Computed values

crystal; symmetry; system; theory; CBM spin splitting (G0W0+SOC, r²SCAN starting point) [eV]; onset of unoccupied d states measured from the conduction band bottom (G0W0+SOC, r2SCAN starting point) [eV]
ScVO3; Pnma, no. 62; start: r²SCAN; spin-polarised G0W0 from r²SCAN (with PBEsol+U's spin-orbit coupling added); 0.99; 0.00